First-principles data

Ba2AuS3 (space group Immm) / r²SCAN+rVV10 / computed bandgap energy 0.00 eV